* InP2S6 [R3]: r²SCAN+rVV10 entropy of lattice vibrations at 50 K 30.6 J/(mol K), entropy of lattice vibrations at 100 K 88.2 J/(mol K), entropy of lattice vibrations at 200 K 186.3 J/(mol K), entropy of lattice vibrations at 298 K 259.2 J/(mol K), entropy of lattice vibrations at 600 K 403.2 J/(mol K), entropy of lattice vibrations at 1000 K 514.8 J/(mol K)
* hexagonal Al1 As1 C2 Mn4 [P-6m2, No. 187]: PBEsol+DMFT Sommerfeld parameter γ 99.92 mJ/(mol K²)